Simulation summary

Within r2SCAN with HSE06 band edges, N on Al's site in GaAl3N4 (space group P-43m) (in the growth that favours it most) is found to have an E_f(q = +2, EF = E_VBM) of 5.58 eV, an E_f(q = +1, EF = E_VBM) of 6.88 eV, an E_f(q = 0, EF = E_VBM) of 9.32 eV, an E_f(q = -1, EF = E_VBM) of 11.99 eV and an E_f(q = -2, EF = E_VBM) of 16.22 eV.
The N(S) defect in Sr3TeS2 (space group Immm) (in the growth environment that most promotes this defect) was studied in r2SCAN+rVV10 with HSE06 band edges, where its E_f(q = +1, EF = E_VBM) equals 1.63 eV, its E_f(q = 0, EF = E_VBM) equals 1.82 eV and its E_f(q = -1, EF = E_VBM) equals 2.85 eV.
Br on Se's site in YPSe3S (space group P-1) (site 2i at 0.43 0.26 0.38, in the growth that favours it most) was studied in r2SCAN+rVV10 with HSE06 band edges, where its E_f(q = +1, EF = E_VBM) equals 0.00 eV, its E_f(q = 0, EF = E_VBM) equals 1.18 eV and its E_f(q = -1, EF = E_VBM) equals 2.55 eV.
Within r2SCAN with HSE06 band edges, interstitial Zn in β-Si3N4 (space group P63/m) (in the growth that favours it most) is found to have an E_f(q = +2, EF = E_VBM) of -1.26 eV, an E_f(q = +1, EF = E_VBM) of 1.19 eV, an E_f(q = 0, EF = E_VBM) of 4.22 eV, an E_f(q = -1, EF = E_VBM) of 9.89 eV, an E_f(q = -2, EF = E_VBM) of 15.20 eV and an E_f(q = -3, EF = E_VBM) of 21.34 eV.